Simulation summary

According to optB88-vdW, tungsten silicide (WSi₂) (space group P6/mmm) has a unit-cell volume (Z = 1) of 43.19 Å³.
According to r²SCANh, AcBiO₂Se (space group Cm) has a cell volume V of 213.5 Å³, a number of formula units Z of 2 and a volume per atom of 21.35 Å³.
At the r2SCAN meta-GGA level, BaCaCuGe3 (space group Fmmm) shows a unit-cell volume of 1164 Å³, a number of atoms in the cell of 48 and a volume per atom of 24.26 Å³.
At the TPSS level, GeSi2 (space group C2/m) shows a cell volume V of 255.3 Å³ and a number of formula units Z of 4.
According to DFT (PBEsol), Cs₂PdSe₂ (cesium palladium selenide) (space group Immm) has a unit-cell volume (Z = 2) of 311.3 Å³.
At the r2SCAN meta-GGA level, monoclinic ScOF (space group P21/c) shows a volume of the conventional unit cell of 137.0 Å³ and a number of formula units Z of 4.
At the DFT (PBEsol) level, BaAgCu₂ intermetallic (space group R3̄m) shows a unit cell volume (hexagonal axes, Z = 3) of 273.9 Å³.
At the DFT (PBEsol) level, LiScAuAl intermetallic (space group F4̄3m) shows a unit cell volume (Z = 4) of 258.0 Å³ and a volume per atom of 16.13 Å³.
At the DFT (PBEsol) level, zinc germanium diarsenide (ZnGeAs₂) (space group R3m) shows a cell volume (hexagonal axes, 12 atoms) of 271.0 Å³.
According to r2SCAN meta-GGA, BiSeO (space group I4/mmm) has a unit cell volume (12 atoms) of 247.9 Å³.
According to DFT-LDA, Hf₄Nb₄InSn intermetallic (space group Cmmm) has a conventional cell volume (Z = 2) of 382.1 Å³ and a volume per atom of 19.11 Å³.
At the r²SCAN+rVV10 level, PbSnS3 (space group C2/m) shows a cell volume of 508.0 Å³ and a number of formula units Z of 4.
At the DFT-LDA level, Ta₂Au₂C (tantalum gold carbide) (space group R3̄m) shows a conventional cell volume (hexagonal axes) of 222.2 Å³ and a number of atoms in the cell of 15.
According to DFT (PBE), Sr₃Ni₃SbAs₂ (space group I4₁md) has a unit cell volume of 816.8 Å³ and a number of formula units Z of 4.
According to PBEsol+D3, Ga2AlBP4 (space group I-42m) has a cell volume of 283.5 Å³ and a number of formula units Z of 2.
At the PET-OMat-S (machine-learned potential) level, CdAg₃ intermetallic (space group Pm3̄m) shows a unit-cell volume (4 atoms) of 74.28 Å³.
According to r2SCAN meta-GGA, B₂NP (space group P3m1) has a unit cell volume of 35.17 Å³, a number of formula units Z of 1 and a volume per atom of 8.793 Å³.
At the vdW-DF3-opt2 level, Bi₂CuO₂Br₃ (space group P4̄2m) shows a volume of the conventional unit cell (Z = 4) of 684.5 Å³.
According to PET-OMAD-S (machine-learned potential), PdNiSi4 (space group R-3m) has a unit cell volume (hexagonal axes) of 260.8 Å³ and a number of formula units Z of 3.
According to HSE06 hybrid DFT, Sc₃Si₂ (scandium silicide) (space group P4/mbm) has a unit cell volume (10 atoms) of 193.3 Å³ and a volume per atom of 19.33 Å³.
At the r2SCAN meta-GGA level, SrMg₂Au₂Ge₂ (strontium magnesium gold germanide) (space group R3̄m) shows a unit-cell volume (hexagonal axes, 21 atoms) of 458.6 Å³.
At the r2SCAN meta-GGA level, Na₅CoO₄ (sodium cobalt oxide) (space group C2) shows a volume of the unit cell of 541.2 Å³ and a number of formula units Z of 4.
According to sX-LDA, In₃Al₂GaSb₆ (indium aluminum gallium antimonide) (space group P31m) has a cell volume (12 atoms) of 368.5 Å³ and a volume per atom of 30.71 Å³.
According to DFT (PBEsol), BeOs₂Si (beryllium osmium silicide) (space group Fm3̄m) has a unit-cell volume of 187.9 Å³, a number of formula units Z of 4 and a volume per atom of 11.74 Å³.